Computed values

With DFT (r2SCAN), we obtain for AgAu2Ge (Fm-3m) a formation energy of 0.1 eV per atom.
Calculations on O substituting for N in BCaN3Sr2 (P4/mmm) (lattice site 1a (0 0 0), growth environment most favourable for its incorporation) with r2SCAN with HSE06 band edges (remark: further charges may be stable) yield a formation energy with Fermi level at valence band top (charge +1) of -1.04 eV.
Calculations on GeSi2Ti6 (P-62m) with DFT (LDA) yield a formation energy of -0.7 eV per atom.
With r2SCAN+DMFT at 600 K, we obtain for Ba6O18Tc5 (R-3m) (double counting: following, bands: r2scan, kelvin: 600) a magnetic ions' share of the states at the poorer edge of the gap by DMFT, taken as 0 if there is no gap or a wide band sets it of 0.00 %.
With DFT (PBEsol), we obtain for the (101) surface of Ti5PdSb2 (I4/mcm) (11.5 Å film) a density of states within about 0.2 eV of the Fermi level of 1.300 states/eV per atom.
With DFT (r2SCAN), we obtain for Ag3FeNi12 (P4/mmm) (remark: doubtful: it includes the strain energy of another functional's geometry) a formation energy of 0.2 eV per atom.
Calculations on Al2InN3 (Imm2) with DFT (r2SCAN) yield a lowest optical phonon at the zone centre (negative if imaginary) of 169.1 cm⁻¹, a mean lattice thermal conductivity at 300 K of 83.92 W/(m K) and a mean lattice thermal conductivity at 300 K with a single isotope of each element of 84.34 W/(m K).
With DFT (r2SCAN), we obtain for SrNiIn (C2/m) a width of hyperbolic range of 0.00 eV and a mean interband ε2 from 800 to 2500 nm of 33.
Calculations on TmCoC (P42/mmc) with Meep, on r2SCAN+rVV10 yield a wire-grid extinction ratio at 248 nm of 17.8 dB and a wire-grid transmittance at 248 nm of 44 %.
Calculations on KNiS3U (Cmcm) with DFT (r2SCAN) yield a site moments (Ni) of -0.71 μB and a site moments (U) of 1.73 μB.
With DFT (r2SCAN), we obtain for SiTiZr (P4/nmm) a shear modulus of 77.5 GPa, a Young's modulus of 196 GPa, a Poisson ratio of 0.26, a density of 5.22 g/cm³, a hydrostatic bulk modulus of 136 GPa and a universal anisotropy index of 1.8.
With DFT (r2SCAN), we obtain for Sr24MnHf3O32 (Pm-3m) a bulk modulus of 95 GPa.
With TASK, we obtain for GaMgNi6 (P4/mmm) a magnetic moment of 0.3 μB per atom.
Calculations on As2Pd2Sr (P4/mmm) with DFT (r2SCAN) yield a field gradient Vzz (Sr) of -1.73 ×10²¹ V/m², a field gradient's asymmetry (Sr) of 0.00, a quadrupole coupling size (Sr) of 12.8 MHz, a highest NQR line (Sr) of 2.13 MHz, a field gradient Vzz (As) of 16.5 ×10²¹ V/m² and a field gradient's asymmetry (As) of 0.00.
Calculations on the (120) Al2O4Pb surface (Ama2) (outermost layer a half-occupied layer of O, subsurface O and Al, from the bulk band edges) with hybrid DFT (HSE06) yield a surface ionization energy of 7.4 eV.
With r2SCAN+U, we obtain for Ag3Ni3TeO8 (C2/m) a formation energy of -0.9 eV per atom.